Formula; Space group; Case; Functional; Remark; Sommerfeld coefficient [mJ/(mol K²)]
ScHfCo2; P4/mmm, no. 123; -; PBEsol+DMFT; -; 15.412
L21 MgNi2Sb; -; -; PBEsol+DMFT; -; 4.524
SrCaCu2O4; I4/mmm; -; PBEsol+DMFT; -; 6.832
FeNi3B2; Fmm2, no. 42; -; PBEsol+DMFT; not the ground state; 22.392
CaHfNbIr2; I-4m2, no. 119; -; PBEsol+DMFT; -; 7.150
LuCu2O4; I41/a; +2% uniaxial strain along [001]; PBEsol+DMFT; -; 20.216
Nb2MoCo; P4/mmm, no. 123; -; PBEsol+DMFT; -; 12.548
Co11NiZn4C2; I4mm; -; PBEsol+DMFT; -; 188.8